orthorhombic ordered Sr2InZn3Sn1.5Ge2.5 (Fmm2), -0.75% biaxial strain parallel to (001)
functional: r²SCAN
remark: doubtful
electronic density of states near the Fermi level (within about 0.4 eV): 0.168 states/eV per atom

zinc-blende GaAs (F-43m)
functional: r²SCAN+rVV10
mass density: 5.34 g/cm3
decomposition energy (negative if stable): -441 meV per atom
cohesive energy per atom: 3.49 eV/atom
measured: density = 5.32 g/cm³ (semi-insulating), cohesive energy = 154.7 kcal/mol, or 3.354 eV per atom

tetragonal BaZnAsF (P4/nmm), hole transport
functional: HSE06 with spin–orbit coupling
maximum S²σ/τ at 300 K for abs(S) ≥ 100 μV/K: 6.5 ×10¹⁰ W/(m K² s)

tetragonal Y2Au2Sn (P42/mnm)
functional: r²SCAN
plasma frequency ωp: 3.34 eV
rms band velocity at the Fermi level: 5.46 ×10⁵ m/s
ρ0λ product: 26.3 ×10⁻¹⁶ Ω m²
ωp,min: 2.78 eV
ωp,max: 4.24 eV
ρλ along the most favorable axis: 15.6 ×10⁻¹⁶ Ω m²